DFT results

At the r²SCAN + SOC level, C$_{6}$H$_{7}$O$_{3}$F in P1 shows a r²SCAN energy gap with spin-orbit interaction of 5.46 eV.